Computed values

r²SCAN+rVV10 with HSE06 band edges run on face-centered cubic Pb(111) on cubic SiC2N4(111) (remark: this method failed a lab check: a barrier's change between two metals on one substrate) finished: electron Schottky barrier = 3.20 eV, hole Schottky barrier = 2.36 eV
r²SCAN+rVV10 run on La2WTe6O18 (space group P3c1) finished: effective mass of conduction electrons within the a–b plane = 0.63 m_0
HSE06 run on monoclinic Cu2RhS2Se (space group C2/m) finished: calculated band gap = 0.00 eV
HSE06 run on HfSiO4 (space group I41/amd), P on Si's site next to Y on Hf's site (remark: some electrons of P_Si–Y_Hf(-4) may be the host's own; P_Si–Y_Hf(-4) may not be converged; some electrons of P_Si(-3) may be the host's own) finished: association energy for P_Si^3- + Y_Hf^- ⇌ (P_Si–Y_Hf)^4- (energy released on pairing) = -0.63 eV
HSE06 run on monoclinic AsBrCd3I2 (space group Pm) finished: calculated minimum direct band gap = 1.86 eV, calculated energy gap including spin-orbit interaction = 1.79 eV, calculated Eg^dir (with SOC) = 1.79 eV
r2SCAN run on orthorhombic AuPSb2 (space group Pmm2) finished: imaginary part of the interband dielectric function at 0.5 eV = 29, imaginary part of the interband dielectric function at 0.75 eV = 49, imaginary part of the interband dielectric function at 1 eV = 73, imaginary part of the interband dielectric function at 1.25 eV = 44, imaginary part of the interband dielectric function at 1.5 eV = 33, imaginary part of the interband dielectric function at 2 eV = 24
PET-OMat-S (machine-learned potential) run on monoclinic Li2MgS2SiTe2 (space group C2) finished: lowest zone-center optical phonon frequency (negative if imaginary) = 63.76 cm⁻¹
PBEsol run on orthorhombic AlB2GaP4 (space group Amm2), (001) biaxial strain, ε = -2% finished: total energy per atom referenced to zero strain = 8.855 meV/atom, average of the two in-plane principal stresses (tension taken as positive) = -4.631 GPa
r²SCAN+U run on rhombohedral Fe2LiO8Rh3 (space group R3m) finished: calculated band gap = 1.13 eV
Stillinger-Weber (force field) run on Zn4S2SeTe (space group Pm), +0.8% uniaxial strain along [100] finished: atomic volume = 23.0 Å3/atom
r2SCAN run on orthorhombic CoMnY (space group Imma) finished: Y-site Vzz = -0.67 ×10²¹ V/m², electric field gradient asymmetry η at the yttrium nucleus = 0.94, Mn-site Vzz = -6.49 ×10²¹ V/m², electric field gradient asymmetry η at the manganese nucleus = 0.14, size of the Mn NMR quadrupolar coupling CQ = 51.8 MHz, frequency of the uppermost Mn NQR line = 15.5 MHz
Boltzmann equation in r²SCAN run on Ga-jadeite (GaNaO6Si2) finished: wave-like tunneling fraction of the lattice thermal conductivity at 300 K from the Boltzmann transport equation with r2SCAN = 7.46 %, lattice thermal conductivity anisotropy ratio κ_max/κ_min at 300 K (BTE, r2SCAN) = 1.66, 300 K lattice thermal conductivity (LTC) in the lowest-κ direction from r2SCAN Boltzmann transport calculations = 5.59 W m⁻¹ K⁻¹, mean fractional phonon linewidth at T = 300 K from r²SCAN Boltzmann transport calculations = 1.68 %, r2SCAN direction-averaged lattice thermal conductivity κL at 300 K = 6.94 W m⁻¹ K⁻¹
r2SCAN run on hexagonal AlB8NbSc2 (space group P6/mmm) finished: CIELAB lightness L* = 80, color coordinate a* = -4, CIELAB b* = 9, colour coordinate C* (CIELAB) = 10
r2SCAN run on tetragonal AuNiTi4 (space group P4/mmm) finished: atomic volume = 15.7 Å3/atom
r2SCAN run on triclinic C2Cr3La2LiO12 (space group P-1) finished: bulk modulus = 84 GPa
r2SCAN run on PdAuF4 (space group C2/c), (001) surface, ending in Au over F finished: WF = 6.53 eV
r2SCAN run on orthorhombic CCr2Mn (space group Cmcm) finished: total magnetic moment per atom = 0.00 μB/atom
r2SCAN run on rhombohedral B6O18RhSr6Y (space group R-3) finished: rms vibrational amplitude of boron in the c direction at 298 K = 0.073 Å, u_rms,⊥c(B, 298 K) = 0.078 Å, rms vibrational amplitude of oxygen in the c direction at 298 K = 0.084 Å, u_rms,⊥c(O, 298 K) = 0.095 Å
r2SCAN run on hexagonal AlCNbTi (space group P-6m2) finished: average imaginary part of the interband relative permittivity (800–2500 nm) = 31
r²SCAN+rVV10 run on TlIn2NpBr6 (space group R3) finished: formation enthalpy = -1.20 eV atom⁻¹
HSE06 run on Li4Zn(NH2)6 (space group C2221) finished: calculated minimum direct band gap = 4.39 eV, calculated energy gap including spin-orbit interaction = 4.39 eV
r²SCAN+rVV10 run on C22H32CdN12O10 (space group P-1) finished: energy above hull (E_hull) = 178 meV/atom, E_coh = 4.67 eV atom⁻¹, volumetric mass density = 1.80 g/cc
r2SCAN run on LaScGa (space group P4/nmm) finished: d ln μ/d ln V of the magnetic moment μ = 0.59, bulk modulus = 54.2 GPa
r²SCAN+rVV10 run on GeOF2 (space group Pnna) finished: hydrostatic pressure coefficient of the energy gap = -204 meV/GPa, calculated bandgap volume deformation potential αV = 1.82 eV, calculated slope of the minimum direct gap vs. ln(V/V0) = 1.82 eV, bulk modulus = 8.9 GPa
r²SCAN+rVV10 run on orthorhombic Sb2Se3(101) with a cubic ScSb(100) overlayer, coincidence cell 2 (remark: this method failed a lab check: work of separation) finished: ideal work of separation = 0.789 J/m^2
r²SCAN with HSE06 band edges run on RhPb on BP(001) (remark: this method failed its lab check) finished: electron Schottky barrier = 1.35 eV, hole Schottky barrier = 0.60 eV
r2SCAN run on orthorhombic FeLa4Sn (space group Immm) finished: total magnetic moment per atom = 0.26 μB/atom
r2SCAN run on rhombohedral In3O8PbRb3 (space group R-3m) finished: effective hole mass parallel to the ab plane = 3.3 m_0, hole effective mass along c = 13 m_0
HSE06 run on Bi1.25Ir0.75Te3 (space group R-3m), random alloy finished: calculated band gap = 0.60 eV
r²SCAN+rVV10 with HSE06 band edges run on F-43m ZnS(110) on Pm-3m K3AuO(110) finished: hole barrier from ZnS into K3AuO = -0.536 eV, electron barrier from K3AuO into ZnS = 1.46 eV
r²SCAN+rVV10 run on monoclinic BiCuSrTe3 (space group P21/m) finished: bulk modulus = 38 GPa
r2SCAN run on cubic BaO6SbSrY (space group F-43m) finished: maximum clamped-ion Pockels coefficient = 0.07 pm/V, optical index n = 1.953